First-principles data

| crystal | symmetry | method | energy above the convex hull [meV per atom] | density [g/cm^3] |
|---|---|---|---|---|
| Cl6RbTlU | P-31c | r2SCAN+U | 19 | 3.67 |